Ga3BN4 in Cm by r²SCAN -> switching barrier upper bound 879 meV/atom, ideal switching field upper bound 273 MV/cm, non-polar reference's energy above the crystal 371 meV/atom
AlY3O6 in Cmc2_1 by r²SCAN -> switching barrier upper bound 277 meV/atom, polar well depth upper bound 258 meV/atom, ideal switching field upper bound 327 MV/cm, non-polar reference's energy above the crystal 258 meV/atom
orthorhombic ZnGeN2 in Pna2_1 by r²SCAN -> switching barrier upper bound 303 meV/atom, ideal switching field upper bound 53.6 MV/cm, non-polar reference's energy above the crystal 303 meV/atom